Computed values

formula	space group	theory	calculated excitation energy of the lowest bright exciton (using the G0W0 quasiparticle gap) [eV]
jeppeite (Ti6K2O13)	C2/m	the Bethe-Salpeter equation (on r2SCAN's bands, from G0W0's gap)	4.03